Calculated properties

HfTl₄Te₄ (space group R3̄) by r2SCAN+rVV10 → total spin moment 0.00 μB per formula unit